Simulation summary

formula  symmetry  method  unit-cell volume [Å³]  number of atoms in the cell
monoclinic LaBO₃  P2₁/m, no. 11  r²SCAN  266.4  20